| crystal | space group | theory | formation energy [eV per atom] |
|---|---|---|---|
| tetragonal Cu4AuPO4 | P4/nmm | r2SCAN+rVV10 | -0.87 |
| NiCo3Al4 | P4/mmm | r²SCAN | -0.59 |
| orthorhombic Sc5Ge4 | Cmce | r²SCAN | -0.93 |
| FrWCl7 | P63/mmc | r²SCAN | -1.22 |